trigonal MnO6Os2 (P-31m, #162); r2SCAN+U; bulk modulus B0: 126 GPa